At the r²SCAN level, CoV₃ (Pm3̄n) shows an average linear thermal expansion coefficient at 300 K of 6.7 10⁻⁶/K, a linear thermal expansivity α averaged over the range 300–1000 K of 7.4 10⁻⁶/K, a direction-averaged linear thermal expansivity at 300 K from a full quasi-harmonic calculation of 6.9 10⁻⁶/K, an electronic component αe of the coefficient of thermal expansion of 0.1 10⁻⁶/K, a Grüneisen parameter γ at 300 K of 1.46 and a (∂P/∂T)_V at 300 K of 4.5 MPa/K.
At the r²SCAN level, IrCaO₃ (Cmcm) shows an average linear thermal expansion coefficient at 300 K of 8.0 10⁻⁶/K, a linear thermal expansivity α averaged over the range 300–1000 K of 9.4 10⁻⁶/K, a direction-averaged linear thermal expansivity at 300 K from a full quasi-harmonic calculation of 8.3 10⁻⁶/K, a Grüneisen parameter γ at 300 K of 1.44, a (∂P/∂T)_V at 300 K of 4.1 MPa/K and a ZPE-induced relative change in equilibrium volume of 0.73 % of volume.